Simulation summary

Task: estimate the r2SCAN+rVV10 result for a (100) slab of Rb₂CdGeTe₄ in #121.
Answer: surface energy 0.31 J/m2

Task: estimate the r²SCAN result for a (110) slab of Zn₂TeSe in #122.
Answer: surface energy 0.35 J/m2

Q: What does MACE-MPA-0 (machine-learned potential) give for a (110) slab of RbSnCl₂I in #2 (film 4.6 angstroms in thickness)?
A: The surface energy is 0.06 J/m2.

Task: estimate the r2SCAN+U result for a (-111) slab of SrMgV(PO₄)₂ in #2.
Answer: surface energy 0.71 J/m2

Task: estimate the r²SCAN result for a (100) slab of Na₂Mg₃Pb₂ in #72.
Answer: surface energy 0.49 J/m2

Q: What does r²SCAN give for a (101) slab of Ta₂Co₂AlGe in #115?
A: The surface energy is 2.21 J/m2.

Q: What does r²SCAN give for a (111) slab of LiIn₂GaF₆ in #225 (remark: may be polar)?
A: The surface energy is 0.35 J/m2.

Q: What does r²SCAN give for a (311) slab of zinc-blende GeSi (remark: may be polar)?
A: The surface energy is 1.53 J/m2.

Task: estimate the r2SCAN+U result for the (210) surface of double perovskite Ba2NiMoO6 in Fm-3m.
Answer: surface energy 1.14 J/m2

Q: What does r²SCAN give for a (101) slab of SrCa₁₅Ge₁₆N₃₂ in #82?
A: The surface energy is 1.62 J/m2.

Task: estimate the r²SCAN result for a (001) slab of Zr₈Bi in #139 (film 8.4 angstroms in thickness).
Answer: surface energy 1.52 J/m2

Task: estimate the r²SCAN result for a (111) slab of CoBeSi in #129.
Answer: surface energy 1.05 J/m2

Task: estimate the r²SCAN result for a (11-20) slab of HfTiNbN₃ in #156 (film 4.6 angstroms in thickness).
Answer: surface energy 2.76 J/m2

Task: estimate the r²SCAN result for a (010) slab of CuPtPSe₂ in #36 (terminated by Cu over Se).
Answer: surface energy 0.51 J/m2

Task: estimate the r2SCAN+rVV10 result for a (01-15) slab of HgInAsSe in #160.
Answer: surface energy 0.61 J/m2

Task: estimate the r2SCAN+rVV10 result for a (101) slab of NaGaBiSb₃ in #62.
Answer: surface energy 0.54 J/m2